Computed values

1. ReTcBr8 (P2): r2SCAN+rVV10 net magnetic moment 0.00 μB/atom